Calculated properties

Compound  Symmetry  System  Theory  Result
Rh2As  Fm-3m, cubic  -  r2SCAN  heat capacity at 50 K and constant volume 16.2 J/(mol K); heat capacity at 100 K and constant volume 43.5 J/(mol K); heat capacity at 200 K and constant volume 64.2 J/(mol K); heat capacity at 298 K and constant volume 69.6 J/(mol K); heat capacity at 600 K and constant volume 73.5 J/(mol K); heat capacity at 1000 K and constant volume 74.4 J/(mol K)
YCrSb3  Pbcm, orthorhombic  -  r2SCAN  energy above the convex hull 72 meV/atom; cohesive energy 3.60 eV per atom; DOS(EF) 0.39 per eV per atom; band-structure Sommerfeld coefficient γ_band 4.65 mJ/(mol K²); volumetric mass density 6.90 g/cm³; SOC-corrected formation energy -0.547 eV per atom
Mg2In8Sn  C2/m, monoclinic  -  r2SCAN  cohesive energy 2.37 eV per atom; DOS(EF) 0.43 per eV per atom; band-structure Sommerfeld coefficient γ_band 11.1 mJ/(mol K²); volumetric mass density 6.25 g/cm³; SOC-corrected formation energy -0.020 eV per atom
SnBiSb2  P4/mmm, tetragonal  -  r2SCAN+rVV10  energy above the convex hull 42 meV/atom; cohesive energy 2.87 eV per atom; DOS(EF) 0.52 per eV per atom; band-structure Sommerfeld coefficient γ_band 4.88 mJ/(mol K²); volumetric mass density 7.88 g/cm³; SOC-corrected formation energy 0.048 eV per atom
Hf4W2Al3C3  C2/c, monoclinic  -  r2SCAN  energy above the convex hull 92 meV/atom; cohesive energy 6.85 eV per atom; DOS(EF) 0.29 per eV per atom; band-structure Sommerfeld coefficient γ_band 8.3 mJ/(mol K²); volumetric mass density 11.07 g/cm³; SOC-corrected formation energy -0.603 eV per atom
TiVCrAl  F-43m  -  hybrid HSE06, quasi-harmonic to first order, at constant pressure, with the electrons' part, if any  constant-pressure heat capacity Cp at 300 K (HSE06) 90.4 J/(mol K)
Sr3Ni4Sn4  I-43m, cubic  -  r2SCAN  energy above the convex hull 50 meV/atom; cohesive energy 3.80 eV per atom; DOS(EF) 0.24 per eV per atom; band-structure Sommerfeld coefficient γ_band 6.3 mJ/(mol K²); volumetric mass density 6.55 g/cm³; SOC-corrected formation energy -0.433 eV per atom
Cs2TlRuF6  Fm-3m  (110) surface, 9.8 Å film  PBEsol+DMFT  electronic specific-heat coefficient γ 41.54 mJ/(mol K²)
Y3Zn4Al2  C2/m  -  r2SCAN  energy above the convex hull 5 meV/atom; cohesive energy 3.32 eV per atom; DOS(EF) 0.60 per eV per atom; band-structure Sommerfeld coefficient γ_band 12.78 mJ/(mol K²); volumetric mass density 5.26 g/cm³
MgCdV2O7  C2, monoclinic  -  PBEsol  mode-averaged Grüneisen parameter at T = 300 K 0.511; molar heat capacity at constant pressure and 300 K 206.1 J/(mol K); entropy at 298.15 K 237.5 J/(mol K)
Yb2AmTaO6  P21/c  -  r2SCAN  energy above the convex hull 90 meV/atom; cohesive energy 6.41 eV per atom; DOS(EF) 0.86 per eV per atom; band-structure Sommerfeld coefficient γ_band 20.2 mJ/(mol K²); volumetric mass density 10.49 g/cm³; SOC-corrected formation energy -3.285 eV per atom
La8Pd4O21  P63cm  -  r2SCAN  energy above the convex hull 10 meV/atom; cohesive energy 5.73 eV per atom; DOS(EF) 0.58 per eV per atom; band-structure Sommerfeld coefficient γ_band 44.9 mJ/(mol K²); volumetric mass density 6.79 g/cm³
NbW4  I4/m, tetragonal  -  PBEsol+DMFT  electronic specific-heat coefficient γ 4.590 mJ/(mol K²)
Au2Pb-based alloy with site fractions of 3/16 Zn on the Au sublattice and 2/8 Bi on the Pb sublattice  -  -  r2SCAN  relative volume change upon formation from the pure elements -4.77 %; formation energy -0.0822 eV/atom; decomposition energy (compound minus competing phases) 0.026 eV/atom
Sc2MoO5  C2/m, monoclinic  -  PET-MAD, harmonic, on a structure that the potential relaxed and DFT didn't  MLIP ratio of the top to the bottom of the first phonon gap (1 if gapless) 1; zero-point vibrational energy (ZPVE) from a machine-learning interatomic potential 66.6 meV/atom; MLIP vibrational entropy S_vib at 298 K 137.6 J/(mol K)
Mg2BN2Br  C2/c, monoclinic  -  r2SCAN  heat capacity at 50 K and constant volume 22.8 J/(mol K); heat capacity at 100 K and constant volume 51.0 J/(mol K); heat capacity at 200 K and constant volume 88.2 J/(mol K); heat capacity at 298 K and constant volume 108.6 J/(mol K); heat capacity at 600 K and constant volume 132.0 J/(mol K); heat capacity at 1000 K and constant volume 141.6 J/(mol K)